First-principles data

Formula; Symmetry; System; lab value; Functional; Calculated VBM–CBM gap [eV]
stannite-type Cu2ZnGeS4; -; -; band gap 2.25 eV (stannite, 300 K, direct); r2SCAN meta-GGA; 0.8
Sr2PtIn6; P-3m1; (10-10) surface, 11.2 Å film; -; HSE06 hybrid DFT; 0.0
In6PSb5; #25; -; -; r2SCAN meta-GGA; 0.0
YPd5Al4; P4/mmm; -; -; HSE03; 0.0